Calculated properties

- CuPt-ordered Al₀.₅Ga₀.₅As: PBEsol unit-cell volume (hexagonal axes) 273.8 Å³, number of atoms in the cell 12, volume per atom 22.81 Å³